Computed values

With GW (G₀W₀@PBE), we obtain for AlBN2 (space group P-4m2, No. 115) (+3% [001]/[100] shear strain) a calculated band gap of 4.00 eV.

Calculations on Ni2Ga3 (space group P-3m1) (+1% biaxial strain in the (0001) plane) with PBEsol yield a calculated band gap of 0.00 eV.